beta-SiC | LDA | cell volume 80.59 Å³ | number of atoms in the cell 8 | volume per atom 10.07 Å³
LiSbF6 [Fm-3m] | WC | cell volume 495.8 Å³ | number of formula units Z 4 | volume per atom 15.49 Å³